NiO4Sr2 in Fd-3m; GGA-PBEsol; unit cell volume 845.4 Å³; number of atoms in the cell 56
PSeU in P4/nmm; PBEsol+U; volume of the unit cell (6 atoms) 127.3 Å³; volume per atom 21.21 Å³
Cs2S3Se2Sn2 in C2/c; r2SCAN+rVV10; unit-cell volume 1117 Å³; number of atoms in the cell 36
AsC2Ti3 in P63/mmc; r²SCAN; cell volume V 146.2 Å³; number of atoms in the cell 12
Mo4Se3Te5 in Pm; rev-vdW-DF2; unit cell volume 281.8 Å³; number of formula units Z 1
AcCsTe2 in R-3m; GGA-PBE; volume of the conventional unit cell (hexagonal axes) 563.3 Å³; number of formula units Z 3
Cs2I6LiY in Fm-3m; r²SCAN; unit cell volume 1730 Å³; number of atoms in the cell 40
barium metatantalate in C2/m; LDA; unit cell volume 272.0 Å³; number of formula units Z 2
tetragonal perovskite strontium zirconium trioxide; PET-OMat-S (machine-learned potential); unit-cell volume 283.9 Å³; number of formula units Z 4
As2Co2Ge4Pt in P21/c; r²SCAN; unit-cell volume (18 atoms) 288.4 Å³; volume per atom 16.02 Å³
Nb2Co in I4/mcm; HSE; unit cell volume 182.1 Å³; number of formula units Z 4
Ga3NiSc6 in P21/m; r²SCAN; unit-cell volume 389.4 Å³; number of formula units Z 2; volume per atom 19.47 Å³
Pt2Te3S in P63mc; r2SCAN+rVV10; unit cell volume 567.8 Å³; number of atoms in the cell 24
Mg2PbS3 in P-3m1; r2SCAN+D3(BJ); unit cell volume 120.3 Å³; number of formula units Z 1; volume per atom 20.05 Å³
AlB2-type manganese diboride in P6/mmm; B3LYP; unit cell volume 25.29 Å³; number of formula units Z 1
BaCu3Rh2 in P6/mmm; r2SCAN+SOC; cell volume V 100.1 Å³; number of atoms in the cell 6
zircon-type BNbO4; SevenNet-l3i5 (machine-learned potential); unit cell volume 221.4 Å³; number of formula units Z 4
Br2CsFGe in P21/m; WC; cell volume V 289.4 Å³; number of atoms in the cell 10; volume per atom 28.94 Å³
BiSSbTe2 in R3m; PBE+D3(BJ); volume of the unit cell (hexagonal axes) 441.2 Å³; number of atoms in the cell 15
B8Br2IIr6Pt2 in P-1; r²SCAN; volume of the unit cell (38 atoms) 740.2 Å³
m-gallium monotelluride; PBE+D3(BJ); volume of the conventional unit cell 708.4 Å³; number of formula units Z 12
lithium tetrathiophosphate in P-43m; HSE; volume of the unit cell 215.9 Å³; number of atoms in the cell 8; volume per atom 26.99 Å³
CdAlSbTe in R3m; HSE; conventional cell volume (hexagonal axes, 12 atoms) 383.6 Å³
Ga2N3Sc in P3m1; r²SCAN; volume of the conventional unit cell (Z = 13) 890.0 Å³
HfP2Sr in R-3m; HSE; unit cell volume (hexagonal axes) 272.0 Å³; number of formula units Z 3
La5Ni2Sn in I4/mcm; r²SCAN; unit-cell volume 909.8 Å³; number of atoms in the cell 32; volume per atom 28.43 Å³
Ga2O5Sr2 in Pbca; r²SCAN; cell volume 1031 Å³; number of formula units Z 8; volume per atom 14.32 Å³
Na2YKI5Br in P1; r²SCAN; volume of the conventional unit cell 413.0 Å³; number of atoms in the cell 10
GaInSr in P3m1; BEEF-vdW; cell volume 91.35 Å³; number of atoms in the cell 3
Cu2In2SbSn in R3m; optB86b-vdW; unit cell volume (hexagonal axes, Z = 3) 396.6 Å³
CdNa2O6Rh2 in C2/m; r²SCAN; volume of the conventional unit cell (Z = 2) 274.1 Å³; volume per atom 12.46 Å³
NaReSiO6 in P2/c; r2SCAN+rVV10; unit-cell volume 475.9 Å³; number of formula units Z 4